Calculated properties

| Compound | Space group | Method | Remark | Result |
|---|---|---|---|---|
| InP | - | DFT (LDA) | - | unit-cell volume (8 atoms) 199.2 Å³ |
| rhombohedral Li2GeTeO6 | R3 | DFT (r2SCAN) | - | unit-cell volume (hexagonal axes) 311.4 Å³; number of atoms in the cell 30 |
| orthorhombic InKO2 | Pna2_1 | r2SCAN+rVV10 | - | unit-cell volume 271.9 Å³; number of atoms in the cell 16; volume per atom 17.00 Å³ |
| tetragonal GeBiSbTe4 | I-4m2 | MACE-MPA-0 (machine-learned potential) | - | unit-cell volume 460.4 Å³; number of formula units Z 2 |
| trigonal LaCsTe2O8 | P-3m1 | DFT-PBEsol | - | unit-cell volume (Z = 1) 276.1 Å³ |
| monoclinic Ag4SiGeTe6 | Cm | SevenNet-0 (machine-learned potential) | - | unit-cell volume 763.6 Å³; number of formula units Z 2 |
| hexagonal GaP | P-6m2 | DFT (LDA) | - | unit-cell volume 86.32 Å³; number of atoms in the cell 4 |
| trigonal Be5MgS2Te4 | P3m1 | MACE-MPA-0 (machine-learned potential) | - | unit-cell volume 260.2 Å³; number of atoms in the cell 12 |
| orthorhombic V2BO4 | Pnma | DFT (r2SCAN) | - | unit-cell volume 259.8 Å³; number of atoms in the cell 28 |
| MgHgSe2 | P3m1 | DFT-PBE | - | unit-cell volume 115.3 Å³; number of formula units Z 1 |
| monoclinic Ge4SSeTe2 | Pm | rVV10 | - | unit-cell volume (8 atoms) 216.0 Å³ |
| Pd6In3Ti2Ga | Cmmm | DFT (r2SCAN) | - | unit-cell volume 393.3 Å³; number of atoms in the cell 24 |
| monoclinic KHf12B16Bi7 | Pm | r2SCAN+rVV10 | - | unit-cell volume 582.5 Å³; number of atoms in the cell 36 |
| monoclinic InAl7P2As2Sb4 | Cm | DFT-PBEsol | - | unit-cell volume 825.6 Å³; number of atoms in the cell 32 |
| Ba4P2ClBr | P2/m | DFT-PBEsol | - | unit-cell volume (8 atoms) 279.7 Å³ |
| orthorhombic SnBaK2Se4 | Fddd | DFT-PBE | - | unit-cell volume 2261 Å³; number of formula units Z 8; volume per atom 35.33 Å³ |
| Cd2Zn3SeTe4 | R3m | DFT (r2SCAN) | - | unit-cell volume (hexagonal axes) 897.4 Å³; number of atoms in the cell 30; volume per atom 29.91 Å³ |
| orthorhombic Al2PtIr | Cmmm | DFT-PBEsol | - | unit-cell volume (Z = 2) 110.8 Å³ |
| orthorhombic Sr4SiSe2 | Pnma | DFT (r2SCAN) | - | unit-cell volume (Z = 4) 920.6 Å³; volume per atom 32.88 Å³ |
| orthorhombic Ti2ZrHfO8 | Pmm2 | DFT-PBEsol | - | unit-cell volume 152.1 Å³; number of formula units Z 1; volume per atom 12.68 Å³ |
| monoclinic Ni5Ge | C2/m | hybrid DFT (HSE06) | doubtful | unit-cell volume (12 atoms) 136.2 Å³; volume per atom 11.35 Å³ |
| monoclinic YSr2O3 | C2/m | hybrid DFT (HSE06) | - | unit-cell volume (Z = 2) 188.1 Å³ |
| CdI2-type SiS2 | - | rVV10 | - | unit-cell volume (Z = 1) 55.97 Å³ |
| cubic RhMgRbH6 | F-43m | DFT (r2SCAN) | - | unit-cell volume (36 atoms) 415.8 Å³ |